Calculated properties

We ran r²SCAN on potassium ytterbium selenide [P63/mmc] and found that its conventional cell volume is 224.2 Å³ and its number of atoms in the cell is 8. We ran HSE06 on MgCu2TiO4 [I-4] and found that its conventional cell volume is 193.8 Å³, its number of formula units Z is 2 and its volume per atom is 12.11 Å³. When K2Cu3SnO6 [P-3m1] is calculated with r2SCAN+U+rVV10, the conventional cell volume (12 atoms) is 177.6 Å³. When YNiB2 [Amm2] is calculated with r2SCAN+rVV10, the conventional cell volume is 108.3 Å³ and the number of atoms in the cell is 8. We ran GGA-PBE on W2TiRuO8 [Pm] and found that its conventional cell volume is 133.2 Å³, its number of formula units Z is 1 and its volume per atom is 11.10 Å³. We ran GGA-PBEsol on In5N2P3 [Imm2] and found that its conventional cell volume (Z = 2) is 417.0 Å³. We ran GGA-PBE on NaCl-type potassium iodide and found that its conventional cell volume (8 atoms) is 366.7 Å³ and its volume per atom is 45.84 Å³. We ran PET-MAD-S 1.6+D3(BJ) (machine-learned potential) on Ba2HFCl2 [P-4m2] and found that its conventional cell volume (Z = 1) is 138.0 Å³. When SiSn [I212121] is calculated with GFN1-xTB (tight binding) (remark: doubtful: it relaxed to a cell whose proportions differ from the given one's by over 8%), the conventional cell volume is 404.8 Å³, the number of formula units Z is 8 and the volume per atom is 25.30 Å³. When PtAg2Cu3 [R3m] is calculated with GGA-PBEsol, the conventional cell volume (hexagonal axes) is 250.1 Å³ and the number of formula units Z is 3. When Zn2SiGeSb4 [Pc] is calculated with GGA-PBEsol, the conventional cell volume is 441.9 Å³ and the number of atoms in the cell is 16. When YTiO [P4/nmm] is calculated with rVV10, the conventional cell volume (Z = 2) is 94.22 Å³.